When Mg<sub>3</sub>Rh<sub>3</sub>Sb (R-3m, rhombohedral) is calculated with r2SCAN, the unit cell volume (hexagonal axes, Z = 3) is 358.1 Å³.